Calculated properties

Crystal & Symmetry & System & Theory & Binding energy from the valence band top [eV] \\
\hline
VNbO4 & I41md & O 1s core level & HSE06 & 527.92 \\